CsCl-type RbBr in Pm-3m by r2SCAN0 -> magnetic moment 0.00 μB per formula unit
NpFe4P12 in Im-3 by r2SCAN meta-GGA -> magnetic moment 3.00 μB per formula unit